First-principles data

Task: estimate the r²SCAN result for Y2Pd3Ge5 (space group Ibam).
Answer: L* value 78, a* value 1, b* (CIELAB color) 3 and C* (CIELAB color) 3

Task: estimate the r²SCAN result for GeIn3Na2 (space group Cm, #8).
Answer: L* value 79, a* value -2, b* (CIELAB color) -5 and C* (CIELAB color) 5

Task: estimate the r²SCAN result for CoRhY2 (space group P4/mmm, #123).
Answer: L* value 77, a* value 4, b* (CIELAB color) 5 and C* (CIELAB color) 6

Task: estimate the r²SCAN result for Rh5Y2Zn5 (space group Pmmm, #47).
Answer: L* value 83, a* value -1, b* (CIELAB color) 5 and C* (CIELAB color) 5

Q: What does r²SCAN give for Ca3Ga2Pt4 (space group C2/m, #12)?
A: The L* value is 76, the a* value is 2, the b* (CIELAB color) is 4 and the C* (CIELAB color) is 4.

Q: What does r²SCAN give for Ca2Pt4SbSi3 (space group P-4m2, #115)?
A: The L* value is 80, the a* value is 4, the b* (CIELAB color) is 5 and the C* (CIELAB color) is 7.

Task: estimate the r²SCAN result for B4IrW (space group P-6m2, #187).
Answer: L* value 69, a* value -5, b* (CIELAB color) -5 and C* (CIELAB color) 7

Task: estimate the r²SCAN result for As2Er2Ni (space group P63/mmc, #194).
Answer: L* value 70, a* value -2, b* (CIELAB color) 2 and C* (CIELAB color) 3

Task: estimate the r²SCAN result for Au5Sb (space group P4/mmm).
Answer: L* value 86, a* value 1, b* (CIELAB color) 5 and C* (CIELAB color) 5

Task: estimate the r²SCAN result for Co3Ir (space group Pmmm).
Answer: L* value 83, a* value 1, b* (CIELAB color) 3 and C* (CIELAB color) 3

Q: What does r²SCAN give for As4Pd2Rh2Sr3 (space group P-3m1, #164)?
A: The L* value is 76, the a* value is -5, the b* (CIELAB color) is 7 and the C* (CIELAB color) is 9.

Task: estimate the r²SCAN result for Ca2Ga4Pt3Si (space group P-4m2, #115).
Answer: L* value 82, a* value -3, b* (CIELAB color) 6 and C* (CIELAB color) 7